When NaTbO2 (C2/m) (P2/m order with 50% unlike pairs) is calculated with r2SCAN (remark: doubtful: it includes the strain energy of another functional's geometry), the relative energy E_rel (reference: R-3m ordering) is -0.010 meV per atom.